## ScIn(AsO4)2 (space group I-4m2, tetragonal)
r²SCAN results
specific heat cv at 298 K: 0.497 J/g·K

## Na2Mn(SO4)2·4H2O (space group P21/c)
r2SCAN+U results
specific heat cv at 298 K: 0.962 J/g·K

## NaMgSb (space group P4/nmm, tetragonal)
r2SCAN+rVV10 results
specific heat cv at 298 K: 0.421 J/g·K

## ZrSnO3 (space group R-3)
r2SCAN+rVV10 results
specific heat cv at 298 K: 0.389 J/g·K

## YOF (space group Pnma)
r²SCAN results
specific heat cv at 298 K: 0.499 J/g·K

## LaYTe3 (space group Cmcm, orthorhombic)
r2SCAN+rVV10 results
specific heat cv at 298 K: 0.199 J/g·K

## MgCdGe2P4 (space group I-4, tetragonal)
r²SCAN results
specific heat cv at 298 K: 0.432 J/g·K

## YbOCl (space group R-3m, rhombohedral)
r2SCAN+rVV10 results
specific heat cv at 298 K: 0.287 J/g·K

## Ni2MnTi3(PO4)6 (space group R3)
r2SCAN+U results
specific heat cv at 298 K: 0.662 J/g·K